HSE predicts that hexagonal ZrCuGa (P6_3/mmc) has a cell volume V of 99.94 Å³ and a number of atoms in the cell of 6.